GGA-PBEsol gives chalcopyrite CdGeP2 (I-42d) a unit cell volume of 354.6 Å³ and a number of atoms in the cell of 16.
GGA-PBEsol gives FePt2Pd (Pmmm) a volume of the unit cell (4 atoms) of 56.56 Å³.
rev-vdW-DF2 gives 2H-WS2 a cell volume V (Z = 2) of 108.0 Å³ and a volume per atom of 17.99 Å³.
r²SCAN predicts that zincblende CdO has a volume of the unit cell (8 atoms) of 130.5 Å³.
r²SCAN gives CaRuGe3 (P63/mmc, No. 194) a volume of the conventional unit cell (10 atoms) of 185.5 Å³.
r²SCAN predicts that Ho3Mg2Si2P2 (R-3m, No. 166) has a cell volume V (hexagonal axes) of 601.0 Å³ and a number of atoms in the cell of 27.
r²SCAN gives Mg5PdIn2Ga2 (P4/mbm, No. 127) a unit cell volume of 414.2 Å³, a number of atoms in the cell of 20 and a volume per atom of 20.71 Å³.
r²SCAN+rVV10 gives LaErTe3 (Cmcm, No. 63) a volume of the conventional unit cell of 661.0 Å³ and a number of formula units Z of 4.
r²SCAN predicts that GdAuOS (P2221, No. 17) has a unit cell volume of 349.8 Å³ and a number of atoms in the cell of 16.
LDA predicts that AgIn (Pm-3m, No. 221) has a unit cell volume (Z = 1) of 38.26 Å³.
r²SCAN+SOC gives SrLa2S2F4 (I4/mmm, No. 139) a volume of the conventional unit cell (Z = 2) of 325.7 Å³ and a volume per atom of 18.10 Å³.
GFN1-xTB (tight binding) predicts that GeSi7 (Cmm2, No. 35) has a unit cell volume of 374.2 Å³, a number of formula units Z of 2 and a volume per atom of 23.38 Å³.
GGA-PBEsol gives GeSnC (P3m1, No. 156) a unit cell volume of 108.3 Å³ and a number of atoms in the cell of 6.
GGA-PBEsol predicts that antiperovskite Ca3SnO (Pm-3m) has a conventional cell volume of 109.2 Å³ and a number of atoms in the cell of 5.
HSE gives Ag2ZnHfTe4 (I-42m, No. 121) a cell volume (Z = 2) of 519.4 Å³.
vdW-DF2 predicts that BaAgP (I41md, No. 109) has a volume of the unit cell (Z = 4) of 346.8 Å³.